Computed values

Within r2SCAN meta-GGA, Sc8ZrN6 in R-3, No. 148 is found to have a unit cell volume (hexagonal axes) of 639.9 Å³ and a number of formula units Z of 3.

LiLaOS in P4/nmm, No. 129 was studied in r2SCAN meta-GGA, where its unit cell volume (Z = 2) equals 140.6 Å³ and its volume per atom equals 17.57 Å³.

rutile tin(IV) oxide in P4_2/mnm, No. 136 was studied in BLYP, where its unit cell volume (6 atoms) equals 78.08 Å³ and its volume per atom equals 13.01 Å³.

HgZnTe2 in P-4m2, No. 115 was studied in revPBE+D3(BJ), where its unit cell volume equals 124.3 Å³, its number of atoms in the cell equals 4 and its volume per atom equals 31.07 Å³.

Mn6InSb in P-6m2 was studied in r2SCAN meta-GGA, where its cell volume V equals 134.9 Å³ and its number of formula units Z equals 1.

RuIn3 in P4_2/mnm, No. 136 was studied in DFT-LDA, where its unit cell volume equals 343.0 Å³, its number of atoms in the cell equals 16 and its volume per atom equals 21.44 Å³.

Within rev-vdW-DF2, CdI2-type palladium ditelluride is found to have a unit cell volume (3 atoms) of 77.46 Å³.

Within HSE06 hybrid DFT, ScGa2 in P6/mmm, No. 191 is found to have a unit-cell volume of 52.96 Å³, a number of formula units Z of 1 and a volume per atom of 17.65 Å³.